Simulation summary

Within vdW-DF3-opt2, Y$_3$Ni$_2$Si$_2$ in Immm is found to have a near-Fermi-level density of states (DOS, window half-width ≈ 0.2 eV) of 0.782 states/eV per atom.
Within HSE06, ScAuGe in P6$_3$mc (ε_[11-20] = +1%, uniaxial) is found to have a near-Fermi-level density of states (DOS, window half-width ≈ 0.2 eV) of 0.206 states/eV per atom, an E$_{strained}$ − E$_{unstrained}$ of 0.785 meV/atom and a σ (uniaxial, tension positive) of 1.382 GPa.
Rb2CoF4 in I4/mmm (+1% uniaxial strain along [110]) was studied in r2SCAN, where its near-Fermi-level density of states (DOS, window half-width ≈ 0.2 eV) equals 0.624 states/eV per atom, its spin polarization around the Fermi energy equals -100 %, its maximum site-projected spin moment equals 2.749 μB and its σ (uniaxial, tension positive) equals 0.694 GPa.
Sc$_2$N in P6$_3$mc (under biaxial strain of +2.4% in the (11-20) plane) was studied in OFR2, where its near-Fermi-level density of states (DOS, window half-width ≈ 0.2 eV) equals 0.774 states/eV per atom, its E$_{strained}$ − E$_{unstrained}$ equals 12.03 meV/atom and its mean in-plane stress (negative in compression) equals 5.188 GPa.
TiW$_2$TaSi$_4$ in Pmm2 was studied in BEEF-vdW (remark: doubtful), where its near-Fermi-level density of states (DOS, window half-width ≈ 0.2 eV) equals 0.424 states/eV per atom.
Within r²SCAN+rVV10, W4NiGaC2 in P-6m2 (on the lattice of V4NiGaC2) is found to have a near-Fermi-level density of states (DOS, window half-width ≈ 0.2 eV) of 0.703 states/eV per atom.
Within LDA, Ni$_3$Al$_2$Si in P4/mmm is found to have a near-Fermi-level density of states (DOS, window half-width ≈ 0.2 eV) of 0.330 states/eV per atom.
LaNiIn in P-62m was studied in r2SCAN, where its near-Fermi-level density of states (DOS, window half-width ≈ 0.2 eV) equals 0.765 states/eV per atom.